Simulation summary

Crystal, Symmetry, Theory, Remark, Result
PbCdSe2, P3m1, DFT (PBE), -, unit cell volume (4 atoms) 140.4 Å³; volume per atom 35.09 Å³
Mg2BaPNO8, "P3, trigonal", DFT (PBEsol), -, cell volume V 185.0 Å³; number of atoms in the cell 13
GeSi5, "P3m1, trigonal", PET-MAD-S 1.6 (machine-learned potential), -, unit cell volume (Z = 2) 247.1 Å³
CaMg4Pb2Ge, P4/mmm, DFT (PBEsol), -, volume of the unit cell 204.3 Å³; number of formula units Z 1; volume per atom 25.54 Å³
europium bismuth sulfide Eu2Bi2S5, "P-3m1, trigonal", r2SCAN+rVV10, -, unit cell volume 232.4 Å³; number of atoms in the cell 9
indium gallium aluminum nitride In2GaAlN4, "Cm, monoclinic", PET-OMAD-S (machine-learned potential), -, cell volume V 209.4 Å³; number of formula units Z 2
CdCN2, "C2/m, monoclinic", DFT (PBEsol), -, cell volume 104.9 Å³; number of atoms in the cell 8
intermetallic Pt8Cu, "I4/mmm, tetragonal", MACE-MPA-0 (machine-learned potential), -, volume of the conventional unit cell 274.9 Å³; number of formula units Z 2
wurtzite InAs, -, GFN1-xTB (tight binding), -, volume of the conventional unit cell (Z = 2) 112.5 Å³; volume per atom 28.12 Å³
calcium carbide CaC6, "Pm-3m, cubic", DFT-LDA, -, unit cell volume 58.59 Å³; number of atoms in the cell 7
Sc4AsSb3, Cmmm, r2SCAN+SOC, -, unit cell volume 386.5 Å³; number of formula units Z 2
intermetallic TaRhCu4, "F-43m, cubic", DFT (r2SCAN), -, unit cell volume (Z = 4) 301.7 Å³
Ga2In3AlP2Sb4, "C2, monoclinic", DFT (r2SCAN), -, unit cell volume 689.9 Å³; number of atoms in the cell 24
WGe2, Fmmm, r2SCAN+SOC, -, volume of the conventional unit cell 180.8 Å³; number of formula units Z 4
C2NS2Cl3, "P-1, triclinic", r2SCAN+D4, -, volume of the unit cell 330.6 Å³; number of atoms in the cell 16
hcp Cd, P63/mmc, DFT (r2SCAN), -, unit cell volume (2 atoms) 44.24 Å³; volume per atom 22.12 Å³
neodymium manganese silicide NdMn6Si6, "P6/mmm, hexagonal", DFT (PBE), doubtful, unit cell volume (Z = 1) 174.5 Å³; volume per atom 13.42 Å³
intermetallic RuNi2Ga, "Fm-3m, cubic", MS2, doubtful, volume of the conventional unit cell (16 atoms) 192.7 Å³; volume per atom 12.05 Å³
P8Cl, "C2/m, monoclinic", r2SCAN+rVV10, -, cell volume (36 atoms) 747.4 Å³
intermetallic TaPd2Cu, "I4/mmm, tetragonal", DFT (r2SCAN), -, unit cell volume 116.1 Å³; number of atoms in the cell 8
HgBa2B2O6, "R-3m, rhombohedral", SevenNet-l3i5+D3(BJ) (machine-learned potential), -, volume of the unit cell (hexagonal axes) 475.9 Å³; number of formula units Z 3
Mn2PtNi5La4Si8, "I-42m, tetragonal", hybrid DFT (HSE06), -, unit-cell volume 677.2 Å³; number of atoms in the cell 40
intermetallic K3Li2Bi4, "I4/mmm, tetragonal", r2SCAN+rVV10, -, conventional cell volume 523.8 Å³; number of formula units Z 2; volume per atom 29.10 Å³
vanadium tungsten carbide V4WC4, "P2_1/c, monoclinic", DFT (r2SCAN), -, cell volume 362.5 Å³; number of atoms in the cell 36; volume per atom 10.07 Å³
cesium indium sulfide CsInS2, "R-3m, rhombohedral", DFT (PBEsol), -, cell volume (hexagonal axes) 315.5 Å³; number of atoms in the cell 12
indium gallium nitride InGaN2, "Cm, monoclinic", DFT-LDA, -, unit cell volume 210.4 Å³; number of formula units Z 4
AlB2-type MgB2, "P6/mmm, hexagonal", DFT (PBEsol), -, volume of the unit cell (Z = 1) 28.45 Å³
intermetallic MgPd5Al2, "Pbam, orthorhombic", DFT (r2SCAN), -, cell volume V 233.4 Å³; number of atoms in the cell 16
thallium gallium selenide TlGaSe2, "I222, orthorhombic", MACE-MPA-0 (machine-learned potential), -, conventional cell volume (Z = 4) 441.6 Å³
hafnium zirconium oxide HfZrO4, "Cmmm, orthorhombic", DFT (PBEsol), -, unit cell volume (12 atoms) 150.1 Å³
Zr2TiSe3Te3, "P3m1, trigonal", r2SCAN+rVV10, -, unit cell volume 242.3 Å³; number of atoms in the cell 9
SrCd2Ga2, I4/mmm, DFT (r2SCAN), -, cell volume 234.0 Å³; number of formula units Z 2